calcium hafnium oxide CaHf15O31 [No. 1] by DFT (r2SCAN) → electron effective mass 4.00 m_e
Hf2Rh2Sn intermetallic [No. 127] by DFT (r2SCAN) → interband ε2 (3 eV) 19, interband ε2 (5 eV) 12
CaAu2Zn10 intermetallic [No. 69] by DFT (r2SCAN) → plasma frequency 5.83 eV, rms Fermi velocity 8.19 ×10⁵ m/s, resistivity times mean free path 12.9 ×10⁻¹⁶ Ω m², lowest plasma frequency 5.24 eV, highest plasma frequency 6.50 eV, resistivity times mean free path along best axis 11.0 ×10⁻¹⁶ Ω m²
mercury rhenium fluoride HgReF6 [No. 2] by r2SCAN+rVV10 → magnetisation 0.095 T, spin polarisation at Fermi level 100 %